DFT results

| crystal | symmetry | case | method | theoretical band-gap energy [eV] |
|---|---|---|---|---|
| InAl3P4 | P3m1 | +4.5% shear strain between [0001] and [1-100] | HISS | 2.4 |
| MgIrBr₆ | C2 | - | r2SCAN | 0.0 |
| BiTlF6 | R-3 | - | DD-r2SCANH+SOC | 5.3 |
| Na₂Li₂PtO₄ | C2/m | - | HSE06 | 3.1 |
| RuCoAg2Al6 | P3m1 | -2.4% biaxial strain in the (10-10) plane | PBEsol | 0.0 |
| Cu₂CdSnTe₀.₄S₃.₆ | I-42m | random solid solution | HSE06 | 1.0 |
| AgCrS2 | P63/mmc | - | HSE06 | 2.0 |
| NaNiPS4 | I4/mcm | - | HSE06 | 2.6 |
| CsK₂MnSe₄ | I-42m | spins parallel | PBEsol | 0.7 |
| NaBiSn₂O₆ | C2/m | - | TASK | 3.3 |
| CoNi₃Fe₂ | P2/m | - | PBEsol+DMFT | 0.0 |
| Sn₆SiC | P3m1 | +1.5% biaxial strain in the (0001) plane, other dimensions held | LDA | 0.0 |